[HSE06+D3] stannic sulfide in Pmmn: unit cell volume = 528.5 Å³, number of atoms in the cell = 24, volume per atom = 22.02 Å³
[hybrid DFT (HSE06)] AlGeSb in R-3m: unit cell volume (hexagonal axes, Z = 6) = 497.2 Å³
[DFT-PBEsol] rubidium potassium lithium telluride RbKLi2Te2 in P4mm: unit cell volume (6 atoms) = 181.2 Å³, volume per atom = 30.20 Å³
[PET-OMat-S (machine-learned potential)] Hf-Lu compound HfLu in P-6m2: unit cell volume = 50.42 Å³, number of formula units Z = 1
[r2SCAN+D4] Na6OS2 in P-3m1: unit cell volume = 163.6 Å³, number of formula units Z = 1
[r2SCAN+U] manganese niobium oxide MnNbO4 in Pm: unit cell volume (12 atoms) = 141.2 Å³
[hybrid DFT (HSE06)] TiCoNi2Ge2 in P4mm: unit cell volume = 82.15 Å³, number of formula units Z = 1
[DFT-PBEsol] ZnBeGe2N4 in I-42m (remark: doubtful: it relaxed to a cell whose proportions differ from the given one's by over 8%): unit cell volume (16 atoms) = 163.6 Å³
[PET-OMAD-S+D3(BJ) (machine-learned potential)] zinc monoselenide: unit cell volume (8 atoms) = 173.3 Å³
[PET-OMat-S (machine-learned potential)] Ir-Pt-Ni-Al compound Ir2PtNiAl4 in Pm: unit cell volume (Z = 1) = 111.5 Å³
[r2SCAN+rVV10] sodium telluride NaTe in P4_2/mnm: unit cell volume (8 atoms) = 318.2 Å³
[PET-OMat-S (machine-learned potential)] zinc thioindate in Aem2: unit cell volume = 698.7 Å³, number of formula units Z = 4